Calculated properties

r2SCAN predicts that K2CdCr2O8·2H2O [P-1] has an effective electron mass at 5° to the [110] direction of 2.9 m_0, an effective electron mass at 8° to the [101] direction of 6.0 m_0 and an effective electron mass at 11° to the [1−1−1] direction of 8.4 m_0.